- GeV2O4(OH)2 in Pnma: r2SCAN meta-GGA net magnetic moment 0.00 μB per formula unit
- Mn2RbSbS in I4mm: r²SCAN+rVV10 net magnetic moment 0.00 μB per formula unit
- TaFeCo4 intermetallic in P4/mmm: r2SCAN meta-GGA (remark: the magnetic order is undecided) net magnetic moment 9.99 μB per formula unit
- FeIr2 in Immm: r2SCAN meta-GGA net magnetic moment 2.60 μB per formula unit
- Y2RhH2 (yttrium rhodium hydride) in I4/mmm: r2SCAN meta-GGA net magnetic moment 0.00 μB per formula unit
- vanadium oxymonochloride in Pmmn: r2SCAN meta-GGA net magnetic moment 0.00 μB per formula unit
- FrK2CrO4 (francium potassium chromium oxide) in I-42m: r²SCAN+U net magnetic moment 1.00 μB per formula unit
- D022-Ga3Ti: r2SCAN meta-GGA net magnetic moment 0.00 μB per formula unit
- In2Cu2TeS3 in C2: r²SCAN+rVV10 net magnetic moment 0.00 μB per formula unit
- Co4Pd4Pt5 in I4/m: vdW-DF (remark: another spin order may be lower) net magnetic moment 10.64 μB per formula unit
- Cu2GaBS4 in I-42m: r²SCAN+rVV10 net magnetic moment 0.00 μB per formula unit
- HgAg2GeTe4 in P-42m: r²SCAN+rVV10 net magnetic moment 0.00 μB per formula unit
- rock-salt ScN in Fm-3m: r²SCAN+rVV10 net magnetic moment 0.00 μB per formula unit
- HfNb in Pm-3m: r2SCAN meta-GGA net magnetic moment 0.00 μB per formula unit
- Hf13Mo3N16 (hafnium molybdenum nitride) in Pm-3m: r2SCAN meta-GGA net magnetic moment 0.00 μB per formula unit
- CsNaCuS3 (cesium sodium copper sulfide) in C2: r2SCAN meta-GGA net magnetic moment 0.00 μB per formula unit